When half-Heusler YNiBi (100) (spin polarisation off) is calculated with DFT-r2SCAN, the specific surface energy is 1.19 J m⁻².
When Zn on Ga's site in Ag2Ga2SeS3 in C2 is calculated with r2SCAN, against HSE06's band edges, the acceptor ionization energy is 0.11 eV and the energy separation between the deepest defect level and the nearest band edge is 0.11 eV.
We ran r2SCAN with HSE06 band edges on the Sc/InGaAs$_{2}$(110) interface (remark: this method failed a lab check: a barrier's change between two contacts on one III–V crystal; this method failed a lab check: a barrier's change between two nitrides or other such compounds on Si or Ge) and found that its n-type Schottky barrier height is -0.28 eV and its p-type Schottky barrier height is 0.80 eV.
We ran DFT-r2SCAN on La$_{4}$Ir$_{3}$Ga$_{16}$ in P4/mmm, tetragonal and found that its Drude plasma energy ħΩ_p is 2.66 eV, its rms Fermi velocity ⟨v_F²⟩^(1/2) is 5.98 ×10⁵ m/s, its product of resistivity and mean free path is 44.0 ×10⁻¹⁶ Ω m², its lowest plasma frequency ω$_{p}$ is 1.73 eV, its maximum plasma frequency is 3.02 eV and its ρ × λ (best axis) is 35.1 ×10⁻¹⁶ Ω m².
When C15 CaAl$_{2}$ in Fd$\bar{3}$m, cubic is calculated with r2SCAN+D4, the heat of formation is -0.34 eV/atom. Experimentally, it has a formation enthalpy of -100 kJ/mol.
We ran r2SCAN + SOC on holes in AgNbTeO6 in P-31c (remark: The undoped crystal's own electrons and holes change the coefficient by 10 μV/K or more up to 10¹⁸ per cm³ at 600 K and up to 10¹⁹ at 900 K, and the second set's often at heavier doping and lower temperature too. Those values, of which some even have their sign reversed, hang on the gap, and on giving electrons and holes the same relaxation time. r2SCAN usually makes a gap too narrow. HSE06 gives these bands a gap of 1.99 eV) and found that its Seebeck coefficient S at T = 300 K and doping concentration 1e+18 cm⁻³ is 680 μV/K, its Seebeck coefficient S at T = 300 K and doping concentration 1e+19 cm⁻³ is 482 μV/K, its Seebeck coefficient S at T = 300 K and doping concentration 1e+20 cm⁻³ is 288 μV/K and its Seebeck coefficient S at T = 300 K and doping concentration 1e+21 cm⁻³ is 122 μV/K.
We ran r2SCAN+rVV10 with HSE06 band edges on a Se monovacancy in PdSe$_{2}$ in P2$_{1}$/c, monoclinic and found that its charge-state transition level (0/-) referenced to the VBM is 0.74 eV, its charge-state transition level (0/-) under the CBM is 0.30 eV, its charge-state transition level (-/2-) referenced to the VBM is 1.00 eV and its charge-state transition level (-/2-) under the CBM is 0.04 eV.
We ran DFT-r2SCAN on AlB2-type CrB$_{2}$ in P6/mmm, hexagonal and found that its main Raman peak position is 916 cm-1.
We ran DFT-r2SCAN on defect chalcopyrite HgGa$_{2}$S$_{4}$ and found that its a-axis lattice thermal conductivity at 300 K (r2SCAN, phonon BTE) is 2.39 W/(m·K), its b-axis lattice thermal conductivity at 300 K from the Boltzmann transport equation with r2SCAN is 2.39 W/(m·K), its lattice thermal conductivity κ$_{L}$ in the c direction at 300 K from the phonon BTE with the r2SCAN functional is 2.30 W/(m·K), its thermal-conductivity-weighted median phonon mean free path at 300 K from r2SCAN BTE calculations is 93.7 nm, its direction-averaged phonon thermal conductivity of the isotopically pure crystal at 300 K from the Boltzmann transport equation with r2SCAN is 2.38 W/(m·K) and its τ$_{4ph}$⁻¹/τ$_{tot}$⁻¹ for heat-carrying modes (r2SCAN-BTE, T = 300 K) is 17.0 %.
When VCl$_{3}$ in R$\bar{3}$, rhombohedral is calculated with BLYP (remark: it relaxed far from the starting structure), the net magnetic moment μ is 0.50 Bohr magnetons per atom.
When CuAu$_{2}$ in I4/mmm, tetragonal is calculated with DFT-r2SCAN, the Drude plasma energy ħΩ_p is 8.26 eV, the rms Fermi velocity ⟨v_F²⟩^(1/2) is 12.2 ×10⁵ m/s, the product of resistivity and mean free path is 9.01 ×10⁻¹⁶ Ω m², the lowest plasma frequency ω$_{p}$ is 8.25 eV, the maximum plasma frequency is 8.28 eV and the ρ × λ (best axis) is 8.87 ×10⁻¹⁶ Ω m².
We ran r2SCAN+U on Ba2Ni(PO4)2 in P21/c and found that its energy above the convex hull is 19 meV atom⁻¹ and its D$_{calc}$ is 4.59 g/cm3.
When LaScSi3 in Cmcm is calculated with DFT-r2SCAN, the stiffness coefficient c$_{44}$ is 35.7 GPa, the stiffness coefficient c$_{55}$ is 83.4 GPa and the stiffness coefficient c$_{66}$ is 58.4 GPa.
We ran DFT-PBEsol on Ag$_{3}$NbO$_{4}$ in Imm2, orthorhombic (remark: doubtful) and found that its hole conductivity effective mass (directional harmonic mean) is 1.450 mₑ.
We ran r2SCAN+rVV10 on RhBr$_{3}$ in C2/m, monoclinic (remark: without LO-TO splitting) and found that its highest-frequency Γ mode without LO–TO splitting is 258 cm-1.
We ran r2SCAN + SOC on holes in CaCuAs in P6$_{3}$/mmc, hexagonal (remark: The undoped crystal's own electrons and holes change the coefficient by 10 μV/K or more up to 10¹⁹ per cm³ at 300 K, up to 10¹⁹ at 600 K and up to 10²⁰ at 900 K, and the second set's often at heavier doping and lower temperature too. Those values hang on the gap, and on giving electrons and holes the same relaxation time. r2SCAN usually makes a gap too narrow. HSE06 gives these bands a gap of 0.48 eV) and found that its highest power factor normalised by the relaxation time at 300 K with a Seebeck coefficient of magnitude no less than 100 microvolts per K is 4.1 ×10¹⁰ W/(m K² s), its highest power factor normalised by the relaxation time at 600 K with a Seebeck coefficient of magnitude no less than 100 microvolts per K is 12 ×10¹⁰ W/(m K² s) and its highest power factor normalised by the relaxation time at 900 K with a Seebeck coefficient of magnitude no less than 100 microvolts per K is 21 ×10¹⁰ W/(m K² s).
We ran DFT-r2SCAN on Ti$_{5}$CuSb$_{3}$ in P6$_{3}$/mcm, hexagonal and found that its highest phonon frequency ω$_{max}$ is 306 cm-1, its centroid of the phonon DOS is 183 cm-1, its T$_{D}$ derived from the average phonon frequency is 351 K, its maximum phonon gap is 14 cm-1, its zero-point energy correction is 34.0 meV atom⁻¹ and its constant-volume specific heat (Cv, 298 K) is 0.313 J/g·K.
We ran r2SCAN+rVV10 on a sheet of CdSn$_{2}$S$_{3}$ in Imm2, orthorhombic (layer number N = 1) (remark: doubtful: it relaxed to a cell whose proportions differ from the given one's by over 8%) and found that its energy of cleavage is 0.33 J m⁻².
When AlCrF$_{6}$ in R$\bar{3}$, rhombohedral is calculated with r2SCAN+U, the B/G ratio is 0.77, the longitudinal wave velocity is 5.75 km s⁻¹, the sound velocity v$_{T}$ (shear mode) is 3.96 km s⁻¹, the average sound velocity is 4.31 km s⁻¹, the Debye characteristic temperature is 573 K and the κ$_{L}$,min is 1.5 W/(m·K).
When C$_{16}$H$_{20}$Cu$_{2}$MgN$_{2}$O$_{22}$ in P$\bar{1}$, triclinic is calculated with DFT-HSE06, the maximum magnitude of the atomic-sphere moment μ(Cu) is 0.76 μB.
When Sr3CdIrO6 in R-3c (at 600 K) is calculated with DFT-r2SCAN, the κ$_{L}$ ∥ a (within one 100 nm grain) is 1.6 W/(m·K), the κ$_{L}$ along b in a single 100 nm grain is 1.6 W/(m·K) and the κ$_{L}$ along c in a single 100 nm grain is 2.5 W/(m·K).
We ran r2SCAN+U on CuAu$_{2}$F$_{12}$ in C2/c, monoclinic and found that its magnetic moment on the copper atom is 0.82 μB.
We ran a dielectric-dependent hybrid + SOC on a LaSc$_{x}$Lu$_{1-x}$O$_{3}$ (x = 0.25)/LaAl$_{x}$In$_{1-x}$O$_{3}$ (x = 0.25) heterostructure, coherently strained to (001)-oriented LaSc$_{0.25}$Lu$_{0.75}$O$_{3}$ (remark: this method failed a lab check: barrier for electrons) and found that its E$_{c}$(LaAl$_{0.25}$In$_{0.75}$O$_{3}$) - E$_{c}$(LaSc$_{0.25}$Lu$_{0.75}$O$_{3}$) is -1.477 eV.
When TlSbTeO$_{6}$ in P$\bar{3}$1c, trigonal is calculated with DFT-r2SCAN, the D$_{calc}$ is 6.07 g/cm3, the energy relative to competing phases is 25 meV atom⁻¹ and the cohesive energy is 3.89 eV/atom.